DFT results

Compound & Symmetry & Method & Δn (HSE06) & HSE06 refractive index \\
\hline
CsZnBr3 & C2/m & HSE06, on the structure from r2SCAN+rVV10, of the electrons alone, at long wavelengths & 0.059 & 1.717 \\